Simulation summary

We ran Boltzmann equation in r2SCAN+U on Gd$_3$FeO$_6$ (space group No. 36) (remark: without scattering by spins) and found that its κ$_L$,max/κ$_L$,min at 600 K from the r²SCAN+U phonon BTE is 1.49, its lowest directional κ$_L$ at 600 K (r2SCAN+U, phonon BTE) is 2.07 W/m·K and its isotropically averaged lattice contribution to the thermal conductivity at 600 K (DFT+U, r2SCAN functional) is 2.52 W/m·K.